- ordered W0.75Mo0.25Ta2 [Immm]: DFT-HSE06 DOS near EF (about ±0.4 eV) 0.785 states/eV per atom
- ordered MgTe0.5S2.5 [C2/c]: revTPSS DOS near EF (about ±0.4 eV) 0.165 states/eV per atom
- ordered Sr0.5Ca0.5Sb2 [P-1], +1% biaxial strain in the (001) plane: r²SCAN+rVV10 (remark: doubtful) DOS near EF (about ±0.4 eV) 0.245 states/eV per atom
- YSn3 [P4/mmm]: DFT (LDA) DOS near EF (about ±0.4 eV) 0.495 states/eV per atom
- Ni2InSn3 [P-4m2]: AM05 DOS near EF (about ±0.4 eV) 0.360 states/eV per atom
- NbSiSe [P4/nmm], Va_Se^0, 48-atom cell: rVV10 DOS near EF (about ±0.4 eV) 0.471 states/eV per atom
- Pt2CoNiCu2Al4 [Cm]: DFT-r2SCAN DOS near EF (about ±0.4 eV) 0.544 states/eV per atom, maximum zone-centre vibrational frequency of the computational cell 401.8 cm^-1, alloy formation enthalpy from the P3m1 parent compounds PtNiCuAl2 and PtCoCuAl2 0.478 meV atom⁻¹
- Au10InSn [C2/m]: optB88-vdW DOS near EF (about ±0.4 eV) 0.310 states/eV per atom
- CsCl-type VRu, Hf_Ru, 6.25% Hf: DFT-r2SCAN DOS near EF (about ±0.4 eV) 1.378 states/eV per atom
- Pt5S2Se6Te2 [Cm]: HSE06+D3(BJ) DOS near EF (about ±0.4 eV) 0.163 states/eV per atom
- Ba3ScTi2O9 [P-3m1]: DFT-HSE06 DOS near EF (about ±0.4 eV) 0.272 states/eV per atom, highest spin magnetic moment among all atomic sites 0.179 μB
- VIr2 [C2/m]: DFT-HSE06 DOS near EF (about ±0.4 eV) 0.631 states/eV per atom